Calculated properties

We ran r2SCAN meta-GGA on the (110) surface of K2Na13 [P42/mnm] and found that its E_surf is 0.20 J m⁻².

We ran r²SCAN+rVV10 on the (101) Be4As2S surface [I-4m2, tetragonal] and found that its E_surf is 0.72 J m⁻².